Simulation summary

MgRhCo2C (space group P4/mmm) | DFT (r2SCAN) (remark: other calculations of this phase find no net moment) | magnetic moment: 2.11 μB/formula unit
RbGdSe2 (space group R-3m) | r²SCAN+rVV10 | magnetic moment: 0.00 μB/formula unit
InSbSi2Te6 (space group P312) | r²SCAN+rVV10 | total magnetic moment per formula unit: 0.00 μB
Gd6C2O5 (space group R-3m) | DFT (r2SCAN) (remark: the magnetic order is undecided) | magnetic moment: 0.00 μB per formula unit
CsCuScBr6 (space group P1) | r²SCAN+rVV10 | total magnetic moment: 1.00 μB per formula unit
layered perovskite KLaTiO4 | DFT (r2SCAN) | magnetic moment: 0.00 μB per formula unit
MnFe2Ge3 (space group Cmmm) | hybrid DFT (HSE06) (remark: other calculations of this phase find no net moment) | net magnetic moment: 8.50 μB per formula unit
orthorhombic MnNiSi | DFT (PBE) | magnetic moment: 2.80 μB per formula unit
KCuCrN2 (space group P-4m2) | optB88-vdW (remark: another spin order may be lower) | net moment per formula unit: 1.98 μB
Hf2RuPb2 (space group I4/mmm) | DFT (r2SCAN) | net magnetisation per formula unit: 0.00 μ_B
RbSc2SbS5 (space group Fmmm) | DFT (r2SCAN) | total magnetic moment per formula unit: 0.00 μB
PtWCl6 (space group C2/m) | DFT (r2SCAN) | total spin moment per formula unit: 0.00 μB
RuFe5Pt2 (space group Cmmm) | DFT (PBE) (remark: another spin order may be lower) | magnetic moment per formula unit: 13.32 μB
Pa3Ir3Sb4 (space group I-43d) | DFT (r2SCAN) | total magnetic moment: 0.00 μB per formula unit
ZrNb2Te6 (space group C2/m) | r²SCAN+rVV10 | magnetic moment: 0.00 μB per formula unit
Mg2TaCu3P4 (space group P-42m) | DFT (LDA) | magnetic moment: 0.00 μB per formula unit
KI (space group P-6m2) | DFT (r2SCAN) | total magnetic moment per formula unit: 0.00 μB
AgGaCl5 (space group C2/m) | r²SCAN+rVV10 | net magnetic moment: 0.00 μB per formula unit
dysprosium orthovanadate (space group I41/amd) | DFT (PBEsol) (remark: other calculations of this phase find no net moment) | net magnetic moment: 5.00 μB per formula unit
InPS4 (space group C2/m) | r²SCAN+rVV10 | net magnetic moment: 0.00 μB per formula unit
Li2PbMnF6 (space group R3) | r²SCAN+U (remark: the magnetic order is undecided) | net moment: 0.00 μB/formula unit
La2TiCoS6 (space group Fm-3m) | DFT (r2SCAN) (remark: doubtful; another spin order may be lower) | net magnetic moment: 1.00 μB/formula unit
Ti2NbTc3 (space group Cmmm) | DFT (r2SCAN) | net magnetic moment: 0.00 μB per formula unit
V6Fe7 (space group R-3m) | DFT (r2SCAN) | net moment: 7.89 μB/formula unit
Pd3Te4 (space group R-3m) | optB86b-vdW | magnetic moment per formula unit: 0.00 μB
lithium orthothiostannate (space group I222) | DFT (PBEsol) | net moment: 0.00 μB/formula unit
MgGaAlSe4 (space group I-4) | r²SCAN+rVV10 | magnetic moment: 0.00 μB per formula unit
CrPdAu6 (space group C2/m) | OFR2 (remark: another spin order may be lower) | net magnetic moment: 4.23 μB per formula unit
Zr2VSi2 (space group P4/mbm) | DFT (r2SCAN) | net magnetic moment: 0.00 μB per formula unit
RbSrBi (space group P-62m) | r²SCAN+rVV10 | net moment: 0.00 μB/formula unit
antarcticite (CaCl2·6H2O) | r²SCAN+D3 | total spin moment: 0.00 μB/formula unit
Tl4MgNb2O8 (space group C2/m) | hybrid DFT (HSE06) | total magnetic moment per formula unit: 0.00 μB